DFT results

| crystal | symmetry | theory | result |
|---|---|---|---|
| WS3 | Pm-3m, #221 | PET-OMAD-S (machine-learned potential) | unit cell volume 99.92 Å³; number of atoms in the cell 4; volume per atom 24.98 Å³ |
| Cd3AsI3 | Pmm2, #25 | r2SCAN+rVV10 | unit cell volume (7 atoms) 254.5 Å³ |
| Ba3ZnSe4 | R-3c, #167 | AM05 | unit cell volume (hexagonal axes) 1546 Å³; number of formula units Z 6 |
| Rb3In3Te4I4 | P222, #16 | r²SCAN | unit cell volume (Z = 1) 597.8 Å³ |
| LiSnI3 | Cmc21, #36 | r2SCAN+rVV10 | unit cell volume 769.0 Å³; number of formula units Z 4 |
| orthorhombic NiGe | - | PET-OMAD-S (machine-learned potential) | unit cell volume (Z = 4) 104.8 Å³ |
| La2NiPd | P4/mmm, #123 | r²SCAN | unit cell volume (Z = 1) 93.37 Å³ |
| SrAg4Si2 | Cmmm | r²SCAN | unit cell volume 271.3 Å³; number of formula units Z 2 |
| CaNi2P2 | I4/mmm, #139 | PBEsol | unit cell volume (Z = 2) 138.4 Å³; volume per atom 13.84 Å³ |
| Li2ThN2 | P-3m1, #164 | r²SCAN | unit cell volume (Z = 1) 65.10 Å³ |
| Nb | Fm-3m | CHGNet 0.3.0 (machine-learned potential) | unit cell volume (4 atoms) 75.72 Å³; volume per atom 18.93 Å³ |
| SrPtC4 | P6/mmm, #191 | r²SCAN | unit cell volume 183.0 Å³; number of formula units Z 2 |
| Zr4N2TeSe | P-6m2 | HISS | unit cell volume (8 atoms) 132.0 Å³; volume per atom 16.50 Å³ |
| β-MgCl2 | - | PET-OMat-S+D3(BJ) (machine-learned potential) | unit cell volume 65.91 Å³; number of formula units Z 1 |
| Cd4FeOSe4 | I-4, #82 | CHGNet 0.3.0 (machine-learned potential) | unit cell volume (20 atoms) 507.7 Å³ |
| BaTi4O9 | Pmmn | r2SCAN+D3 | unit cell volume (Z = 2) 345.5 Å³ |